DFT results

At the DFT-r2SCAN level, CsIrTeO₆ (Imma, #74) shows a magnetization M of 0.00 μ_B/atom.

At the DFT-r2SCAN level, V₃ZnC (Cmcm, #63) shows a magnetization M of 0.00 μ_B/atom.